When Y3InS6 (Cmc21) (-1.5% uniaxial strain along [100]) is calculated with DFT (PBEsol), the ΔE vs. the undeformed cell is 1.938 meV atom⁻¹ and the longitudinal stress in uniaxial tension (+) or compression (−) is -1.774 GPa.
We ran r2SCAN meta-GGA on the La-Gd-Tl compound LaGdTl<sub>6</sub> (P4/mmm, no. 123) and found that its magnitude of the Gd spin magnetic moment with spin-orbit coupling is 7.20 μ_B.
When the Mg-Rh-Au compound Mg<sub>3</sub>RhAu (Cmcm, no. 63) is calculated with r2SCAN meta-GGA, the Fermi-level density of states g(E<sub>F</sub>) in the presence of SOC is 0.36 per eV per atom.
When the Va<sub>O</sub> defect in calcium hafnium oxide Ca<sub>6</sub>HfO<sub>8</sub> (Fm-3m, no. 225) (site 24e at 0.22 0 0) is calculated with r2SCAN with HSE06 band edges (remark: further charges may be stable), the no-phonon line energy for electron trapping by the defect in charge state +2 is 3.10 eV, the Franck–Condon shift for electron capture at charge +2 is 0.97 eV, the average phonon energy for electron capture in charge state +2 is 52 meV, the lower-bound Huang-Rhys factor for capture of an electron by the defect with charge +2 is 18.7, the classical NMP barrier (e⁻ capture, initial charge state +2) is 1.16 eV and the free-to-bound emission peak (radiative electron capture, initial q = +2) is 2.13 eV.
When MnGaBr<sub>2</sub>F (P4/mmm, no. 123) is calculated with r2SCAN+U, the atomic volume is 23.6 Å3/atom.
We ran r2SCAN+rVV10 on the sodium zirconium tin selenide Na<sub>2</sub>ZrSnSe<sub>4</sub> (P2/m, no. 10) and found that its average net Bader charge per Na atom is 0.86 e, its average net Bader charge per Zr atom is 2.01 e, its average net Bader charge per Sn atom is 1.01 e and its average net Bader charge per Se atom is -1.18 e.
When Ba<sub>3</sub>GeO<sub>5</sub> (P-43m, no. 215) is calculated with rigid-ion Morse (force field), the minimum optical phonon frequency ω<sub>min</sub> at the Γ point (imaginary modes negative) is 45.66 cm^-1.
We ran r2SCAN meta-GGA on Eu-151 Mossbauer data on Eu-Rh-Cu-In compound Eu<sub>2</sub>RhCuIn<sub>4</sub> (Amm2, no. 38) and found that its ⟨δ⟩ relative to EuF<sub>3</sub> is -8.3 mm/s.
When Al<sub>7</sub>P<sub>4</sub>As<sub>2</sub>Sb (R3m, no. 160) (on the lattice of Ga7P4As2Sb) is calculated with DFT (PBEsol), the electronic DOS in a window of about ±0.4 eV centered on the Fermi energy is 0.046 states/eV per atom.
When the Sc-Ru-Ir compound Sc<sub>4</sub>RuIr<sub>2</sub> (R-3m, no. 166) is calculated with r2SCAN meta-GGA, the shear modulus of elasticity is 46.6 GPa, the Young's modulus E is 125 GPa, the Poisson ratio (ν) is 0.34, the density is 8.52 g/cc, the inverse volume compressibility is 132 GPa and the A<sub>U</sub> is 0.92.
When the bismuth cobalt oxide Bi<sub>2</sub>Co<sub>2</sub>O<sub>7</sub> (Fd-3m, no. 227) is calculated with r2SCAN+U, the magnetization is 0.19 T.
When the Va<sub>Ag</sub> defect in wurtzite-stannite Ag<sub>2</sub>HgSnSe<sub>4</sub> (in the growth that favours it most) is calculated with r2SCAN+rVV10 with HSE06 band edges (remark: further charges may be stable), the energy of defect formation with the Fermi level at the gap centre is 0.39 eV.